## trigonal Ru2TaP2 in No. 164
PBEsol+DMFT results
Sommerfeld coefficient γ: 9.285 mJ/(mol K²)